| formula | space group | method | E_hull [meV per atom] | cohesive energy [eV per atom] | theoretical density [g cm⁻³] | formation enthalpy with spin-orbit coupling [eV per atom] |
|---|---|---|---|---|---|---|
| orthorhombic BiSbO3 | Pnnm | r2SCAN+rVV10 | 89 | 4.12 | 7.19 | -1.259 |